Q: What does optPBE-vdW give for HgTe [P42/mnm] (+1% biaxial strain in the (001) plane)?
A: The elastic strain energy is 0.954 meV per atom and the mean in-plane stress σ_∥ (positive = tensile) is 0.394 GPa.

Task: estimate the r2SCAN + spin-orbit coupling result for NaLiCl2 [No. 123].
Answer: r2SCAN band gap with spin-orbit coupling 6.36 eV

Q: What does PET-OMat-S (machine-learned potential) give for BaLa3Zn2 [P4mm]?
A: The ΔE_f is -0.2 eV/atom.

Q: What does DFT (r2SCAN) give for the HfTi2Ni4Sb4(001) surface [No. 121] (terminated by 2 Ni over Sb, from the bulk band edges)?
A: The valence band maximum below the vacuum level is 4.5 eV.

Task: estimate the r2SCAN with HSE06 band edges result for AlMo on amorphous ZrO2 (remark: a learned potential made the glass; doubtful).
Answer: p-type Schottky barrier height 4.138 eV

Q: What does a test of r2SCAN's magnetic order (no splitting calculated) give for Co2O(SO4) [No. 12]?
A: The HSE06-calculated average altermagnetic (AM) splitting of opposite-spin bands is 0.000 eV.

Q: What does DFT (r2SCAN) give for ScPdPtGa [F-43m]?
A: The bulk modulus is 155 GPa.

Task: estimate the DFT (r2SCAN) result for Sc8Ru2Ga [No. 44].
Answer: average partial charge on scandium by Bader partitioning 1.27 e, average partial charge on ruthenium by Bader partitioning -3.74 e and average partial charge on gallium by Bader partitioning -2.65 e

Q: What does DFT (PBEsol) give for MgZnGeSiP4 [I-4]?
A: The bulk modulus is 79 GPa.

Q: What does r2SCAN+rVV10 give for K(110) on MgO(001) (rock salt structure) (remark: this method failed a lab check: a work of adhesion's change between two substrates)?
A: The work of separation is 0.19 J m⁻², the min(W_sep, 2γ_metal) is 0.19 J m⁻² and the Young's contact angle is 64 degrees.

Q: What does WC give for SrBaHfVO6 [No. 216] (spins ferromagnetic)?
A: The average DOS within approximately ±0.4 eV of the Fermi level is 0.309 states/eV per atom, the near-E_F spin polarization is 85.36 % and the largest atomic spin magnetic moment is 0.891 μ_B.

Q: What does DFT (r2SCAN) give for BaZnF5 [No. 15]?
A: The lowest zone-centre optic mode frequency (negative when imaginary) is -25.13 cm⁻¹.